crystal  space group  system  method  remark  result  experiment
WNiO₄  P2₁/c  -  r²SCAN+U  -  E_form -1.9 eV/atom  WNiO4 (monoclinic, P2/c): formation enthalpy = -1128.8 kJ/mol (298 K)
MgLi₂GeO₄  P4₁22  -  r²SCAN  -  density 4.24 g/cm³; energy above the lowest-energy combination of other phases 27 meV per atom; cohesive energy (E_coh) 4.82 eV/atom  -
Ga₂InLi₂  R3̄m  wavelength: 250, thickness: 10  GGA-PBE  -  CIELAB chroma 1; α_sol (flat surface) 26 %; T_vis (daylight, 10 nm thick film) 13 %; hyperbolic bandwidth 0.00 eV; 250 nm reflectivity contrast between light polarizations 2 points  -
YBe2Al2  Imma  -  r²SCAN  -  magnetic moment per atom 0.0 μB/atom  -
ordered RbMg₀.₅Zn₀.₅F₃  Fm3̄m  -  r²SCAN  -  occupied Rb p-band center -6.71 eV  -
Co₃Mn  Pm3̄m  -  GGA-PBE  doubtful  average DOS within approximately ±0.2 eV of the Fermi level 2.047 states/eV per atom; mean Fermi speed 2.070 10⁵ m/s  -
BaCu2ZrSe4  P2/c  -  r²SCAN  -  density 4.95 g/cm³; energy above the lowest-energy combination of other phases 59 meV per atom; cohesive energy (E_coh) 4.43 eV/atom  -
Re₂Th₂Si₂C  C2/m  -  r²SCAN  -  α_sol (flat surface) 50 %; plasmonic quality factor −ε_1/ε_2 at 800 nm 0.00; 800 nm reflectivity 51 %; T_vis (daylight, 10 nm thick film) 22 %; 800 nm reflectivity contrast between light polarizations 9 points  -
ordered Cd₀.₅Zn₀.₅S₀.₅Se₀.₅  R3m  -  GGA-PBEsol  -  stiffness matrix element C13 42.83 GPa; stiffness matrix element C33 109.6 GPa; stiffness matrix element C44 18.67 GPa; Poisson's ratio (Voigt–Reuss–Hill average) 0.345; isotropic aggregate V_P 4.258 km s⁻¹; isotropic aggregate V_S 2.071 km s⁻¹  -
ordered Mg₀.₅Zn₀.₅O  R3̄m  under biaxial strain of +1.5% in the (0001) plane  GGA-PBEsol  -  Voigt–Reuss–Hill shear modulus 77.68 GPa; aggregate Young's modulus Y (VRH) 200.2 GPa; stiffness matrix element C11 285.1 GPa; stiffness matrix element C12 97.52 GPa; stiffness matrix element C13 90.28 GPa  -
GdBO₃  P2₁/c  -  r²SCAN  -  E_form -3.3 eV/atom  -
Ca₃S₂Br₂  R3̄m  -  HSE  -  calculated band-gap energy 4.1 eV  -
GaScO3  C2/m  -  MACE-MPA-0+D3(BJ) (machine-learned potential)  without LO-TO splitting  highest optical phonon frequency at Γ 687 cm^-1  -
CuRuTi₂  P4/mmm  -  r²SCAN  -  lowest optical phonon frequency at Γ (imaginary shown as negative) 143.6 cm^-1  -
LiC  Immm  at 2 GPa  GGA-PBEsol  -  lowest optical phonon frequency at Γ (imaginary shown as negative) 300.0 cm^-1  -
LiYS2  Cmmm  -  HSE  -  average volume per atom 20 Å3/atom  -
Al₃₄Ga₁₂In₂N₄₈:C  -  -  HSE (32% exact exchange)  -  E − E(unstrained binaries) 31 meV per cation  -
ZnLiNaCl₄  Pna2₁  -  r²SCAN+rVV10  -  density 2.30 g/cm³; energy above the lowest-energy combination of other phases 44 meV per atom; cohesive energy (E_coh) 3.18 eV/atom  -
Y₄As₂Te₃  R3̄m  -  HSE  -  calculated band-gap energy 0.6 eV  -
PtLa₂  I4/mcm  spin polarisation off  r²SCAN  -  K_0 57 GPa  -
Li2AlCrO4  R-3m  -  HSE  -  site magnetic moment (max.) 2.40 Bohr magnetons; magnetization 0.00 T; E(lowest non-FM order) − E(FM) -85 meV per magnetic atom  -
SnGe2SiO8  C2/m  +3% biaxial strain in the (001) plane  DFT-LDA  doubtful  direction-averaged hole mass m_h (harmonic mean) 1.490 m_0; E_strain 20.80 meV per atom  -
PdCaF₄  I4/mcm  -  HSE  -  calculated band-gap energy 3.4 eV  -
zinc-blende BP  F-43m  -  GGA-PBE  -  Voigt–Reuss–Hill shear modulus 162.6 GPa; aggregate Young's modulus Y (VRH) 365.5 GPa; stiffness matrix element C11 340.0 GPa; stiffness matrix element C12 73.07 GPa; stiffness matrix element C44 185.7 GPa; Poisson's ratio (Voigt–Reuss–Hill average) 0.124  shear modulus = 136 GPa, Young's modulus = 324 GPa, C11 = 315 GPa (293 K), C12 = 100 GPa (zincblende, 298 K, Brillouin scattering), C44 = 160 GPa (293 K), Poisson's ratio = 0.19